r2SCAN+rVV10 run on triclinic C16H6F10N2 (space group P-1) finished: distance to the next valence band = 0.36 eV
r2SCAN+U+rVV10 and HSE06 run on hexagonal CsVI3 (space group P63/mmc) finished: highest polar longitudinal frequency = 213 cm-1
HSE06 run on tetragonal BeCdGe2As4 (space group I-4), neutral antisite As on the Cd sublattice (AsCd), 32-atom simulation cell, with respect to the elemental phases (remark: doubtful: it includes the strain energy of another functional's geometry) finished: defect formation energy = 2.58 eV
r2SCAN run on HfVAl (space group Amm2) finished: plasma frequency = 1.23 eV, rms Fermi velocity = 1.19 ×10⁵ m/s, resistivity times mean free path = 41.7 ×10⁻¹⁶ Ω m², lowest plasma frequency = 1.05 eV, highest plasma frequency = 1.53 eV, resistivity times mean free path along best axis = 28.1 ×10⁻¹⁶ Ω m²
r2SCAN run on orthorhombic SrLa2Mg (space group Immm) finished: volume = 37.5 Å³ per atom
r2SCAN+U run on monoclinic NiCoP2O7 (space group C2) finished: shear modulus = 59.0 GPa, Young's modulus = 156 GPa, Poisson ratio = 0.32, density = 4.12 g/cm³, hydrostatic bulk modulus = 144 GPa, universal anisotropy index = 1.4
r2SCAN+U run on monoclinic CsCrPuCl6 (space group C2) finished: mean Bader charge (Cs) = 0.91 e, mean Bader charge (Cr) = 1.40 e, mean Bader charge (Pu) = 2.06 e, mean Bader charge (Cl) = -0.73 e
r2SCAN+rVV10 run on monoclinic Be8BPO6N4 (space group P21) finished: bulk modulus = 246 GPa
r2SCAN run on tetragonal SrAu4In6 (space group I-42m) finished: electrons per atom (filled shells, Au 5d) = 9.6, band centre from the Fermi level (filled shells, Au 5d) = -5.12 eV, electrons per atom (filled shells, In 5s) = 1.4, band centre from the Fermi level (filled shells, In 5s) = -5.43 eV, electrons per atom (filled shells, In 5p) = 2.1, band centre from the Fermi level (filled shells, In 5p) = -3.18 eV
r2SCAN run on orthorhombic YPd4 (space group Imma) finished: reflectance (450 nm) = 52 %, reflectance (550 nm) = 53 %, reflectance (633 nm) = 54 %, reflectance (650 nm) = 55 %
r2SCAN + SOC run on AgCuCdSiTe4 (space group I-4) (remark: The undoped crystal's own electrons and holes change the coefficient by 10 μV/K or more up to 10¹⁸ per cm³ at 600 K and up to 10¹⁹ at 900 K, and the second set's often at heavier doping and lower temperature too. Those values, of which some even have their sign reversed, hang on the gap, and on giving electrons and holes the same relaxation time. r2SCAN usually makes a gap too narrow. HSE06 gives these bands a gap of 0.96 eV) finished: undoped Seebeck coefficient (a, 300 K) = -574 μV/K, undoped Seebeck coefficient (a, 600 K) = -294 μV/K, undoped Seebeck coefficient (a, 900 K) = -204 μV/K, undoped Seebeck coefficient (c, 300 K) = -528 μV/K, undoped Seebeck coefficient (c, 600 K) = -219 μV/K, undoped Seebeck coefficient (c, 900 K) = -121 μV/K
r2SCAN run on tetragonal ZnAl2GeN4 (space group I-42m) finished: band gap's slope at 300 K (by vibrations at a fixed lattice) = -0.37 meV/K, band gap's zero point shift (by vibrations at a fixed lattice) = -282 meV, band gap's shift at 300 K (by vibrations at a fixed lattice) = -338 meV